First-principles data

## AlCo3 (#221), under biaxial strain of +3% in the (001) plane, other dimensions fixed
SCAN results
net magnetic moment: 1.15 μB per atom

## CrRuIr2 (Pmm2)
r²SCAN results
net magnetic moment: 0.00 μB per atom

## CeAm4N5 (R-3m)
r²SCAN results
net magnetic moment: 0.00 μB per atom

## Ba3Cu2O4F2 (#139)
r²SCAN results
net magnetic moment: 0.00 μB per atom

## RbAuPo (#63)
r2SCAN+rVV10 results
net magnetic moment: 0.00 μB per atom

## EuAl3 (#194)
r²SCAN results
remark: the magnetic order is undecided
net magnetic moment: 0.60 μB per atom

## monocalcium aluminate-II
r²SCAN results
net magnetic moment: 0.00 μB per atom

## molybdenum disulfide (#194)
HSE06+D3 results
net magnetic moment: 0.00 μB per atom

## V2MnB2 (#127)
r²SCAN results
net magnetic moment: 0.00 μB per atom

## LaBi3Ni4O12 (#1)
r2SCAN+U results
net magnetic moment: 0.00 μB per atom

## CaCoS2O8 (#12)
r²SCAN results
net magnetic moment: 0.25 μB per atom

## Au2Ga2SiO4 (#143)
r²SCAN results
net magnetic moment: 0.00 μB per atom

## Rb2MnI5Br (#107)
HSE03 results
net magnetic moment: 0.34 μB per atom

## TiMnAu4 (P4/mmm)
r²SCAN results
net magnetic moment: 0.56 μB per atom

## Pd2SnBi2 (#63)
r2SCAN+rVV10 results
net magnetic moment: 0.00 μB per atom

## Ti8CoAu3 (#123)
r²SCAN results
net magnetic moment: 0.00 μB per atom